First-principles data

hexagonal titanium(II) sulfide (P6$_{3}$/mmc, #194) / LDA / unit-cell volume: 55.68 Å³ / number of atoms in the cell: 4 / volume per atom: 13.92 Å³
orthorhombic InLaOSe$_{2}$ (Aem2, #39) / r2SCAN / unit cell volume: 463.2 Å³ / number of formula units Z: 4